When rhombohedral Sc6Zn7 in R-3m is calculated with DFT-PBEsol, the density of states within about 0.4 eV of the Fermi level is 1.076 states/eV per atom, the shear modulus (Hill average) is 33.59 GPa, the Young's modulus (Hill average) is 88.35 GPa, the elastic constant C11 is 122.4 GPa, the elastic constant C12 is 55.60 GPa and the elastic constant C13 is 60.15 GPa.

When a neutral Pt monovacancy in tetragonal SrPtZn in P4/nmm (24-atom cell) is calculated with DFT-HSE06, the density of states within about 0.4 eV of the Fermi level is 0.375 states/eV per atom.

We ran MS1 on AuSnSb in P213 (+1% biaxial strain in the (001) plane) and found that its density of states within about 0.4 eV of the Fermi level is 0.411 states/eV per atom.

We ran DFT-PBEsol on In-site Cd in tetragonal ordered In0.25Ga0.75 in P4mm (1 in 8) (remark: doubtful) and found that its density of states within about 0.4 eV of the Fermi level is 0.387 states/eV per atom.

When Cu-site Au in tetragonal Nb5Cu4Si4 in I4/m (25% Au) is calculated with DFT (LDA), the density of states within about 0.4 eV of the Fermi level is 0.359 states/eV per atom.

When a neutral P monovacancy in tetragonal Y2Rh5P2 in P4/mmm (36-atom cell) is calculated with r2SCAN+SOC, the density of states within about 0.4 eV of the Fermi level is 0.548 states/eV per atom.

We ran MS-PBEl on monoclinic ZrTiPt2Si4 in C2/m (2 + 2 superlattice) and found that its density of states within about 0.4 eV of the Fermi level is 0.286 states/eV per atom.

When orthorhombic MnPdPt2O6 in Cmmm is calculated with DFT-PBEsol (remark: not the ground state), the density of states within about 0.4 eV of the Fermi level is 0.230 states/eV per atom, the spin polarisation near the Fermi level is 2.12 %, the shear modulus (Hill average) is 64.35 GPa, the Young's modulus (Hill average) is 175.4 GPa, the highest zone-centre vibration of the computed cell is 697.9 cm⁻¹ and the largest spin moment on one atom is 4.171 μB.